## CuAlBi2P2 [C2]
DFT-PBEsol results
unit cell volume: 263.2 Å³
number of atoms in the cell: 12

## SrCaMgH6 [P3m1]
DFT-HSE06 results
unit cell volume: 101.2 Å³
number of formula units Z: 1

## TaRu3C [Pm-3m]
r2SCAN+rVV10 results
unit cell volume (5 atoms): 64.80 Å³

## Ti2CoPt2Si4 [P-3m1]
DFT (LDA) results
unit cell volume (Z = 1): 136.3 Å³

## YPdCu4 [F-43m]
DFT-r2SCAN results
unit cell volume: 345.1 Å³
number of atoms in the cell: 24

## Pb2Zn2SeSTe2 [Pm]
N12 results
unit cell volume: 227.6 Å³
number of formula units Z: 1

## Rb2NaInF6 [I4/m]
PET-MAD-S 1.6 (machine-learned potential) results
remark: doubtful
unit cell volume: 324.2 Å³
number of atoms in the cell: 20
volume per atom: 16.21 Å³

## Nb4BCS2 [P-3m1]
DFT-PBEsol results
unit cell volume (8 atoms): 108.3 Å³
volume per atom: 13.54 Å³

## Sm2(Se2O5)2(SeO3) [P2_1/c]
r2SCAN+rVV10 results
unit cell volume: 1194 Å³
number of formula units Z: 4
volume per atom: 14.93 Å³

## K2VBr4 [Cmmm]
r2SCAN+U+rVV10 results
unit cell volume: 500.1 Å³
number of formula units Z: 2

## KPtVO4 [C2/m]
r2SCAN+rVV10 results
unit cell volume: 447.2 Å³
number of formula units Z: 4

## CsKLiGaF6 [F-43m]
DFT-PBEsol results
unit cell volume: 563.6 Å³
number of atoms in the cell: 40

## CdSn2ZnO4 [Imm2]
MACE-MPA-0 (machine-learned potential) results
unit cell volume (16 atoms): 308.8 Å³
volume per atom: 19.30 Å³

## BeS [Pm-3n]
DFT-r2SCAN results
unit cell volume (Z = 6): 216.2 Å³
volume per atom: 18.02 Å³

## TiNi5 [Cmmm]
DFT-r2SCAN results
unit cell volume (12 atoms): 132.8 Å³

## Cd3Hg3Se2S4 [Cm]
DFT-r2SCAN results
unit cell volume: 644.2 Å³
number of formula units Z: 2

## Al6As5Sb [P3m1]
DFT (LDA) results
unit cell volume (Z = 1): 279.9 Å³

## Hf3NiSi4 [Pm]
MACE-MPA-0 (machine-learned potential) results
unit cell volume: 128.8 Å³
number of atoms in the cell: 8

## Fe5Co4Ni [Cmmm]
DFT-PBEsol results
unit cell volume: 219.3 Å³
number of atoms in the cell: 20

## fcc LaH3
SCAN results
unit cell volume (Z = 4): 172.5 Å³
volume per atom: 10.78 Å³

## ScMgAu2 [Fm-3m]
r2SCAN+rVV10 results
unit cell volume (Z = 4): 290.1 Å³
volume per atom: 18.13 Å³

## ScV2Ga4 [I4/mmm]
DFT-r2SCAN results
unit cell volume: 219.2 Å³
number of formula units Z: 2

## RuAl2 [I4/mmm]
PET-OMAD-S (machine-learned potential) results
unit cell volume (Z = 2): 81.96 Å³

## Li3La3Pd2PtSi3 [Imm2]
PET-OMAD-S (machine-learned potential) results
unit cell volume: 459.9 Å³
number of atoms in the cell: 24

## TiNi4 [I4/m]
r2SCAN+rVV10 results
unit cell volume (10 atoms): 111.8 Å³

## RuCuAl2 [P4/mmm]
DFT-PBEsol results
unit cell volume (Z = 1): 52.27 Å³
volume per atom: 13.07 Å³

## Y2Hf2O5S2 [I4/mmm]
DFT-r2SCAN results
unit cell volume (22 atoms): 361.9 Å³

## CoTe [P6_3/mmc]
DFT-HSE06 results
unit cell volume: 68.33 Å³
number of atoms in the cell: 4

## CuPt-ordered Ga2PAs
mBEEF results
unit cell volume (hexagonal axes): 259.5 Å³
number of formula units Z: 3
volume per atom: 21.63 Å³

## Y6AlGaC2 [Fm-3m]
rev-vdW-DF2 results
unit cell volume: 918.2 Å³
number of atoms in the cell: 40

## Cs3CeAc2O6 [C2/m]
r2SCAN+U results
unit cell volume: 530.4 Å³
number of formula units Z: 2

## Zn4SSe3 [Pmm2]
rev-vdW-DF2 results
unit cell volume: 166.3 Å³
number of atoms in the cell: 8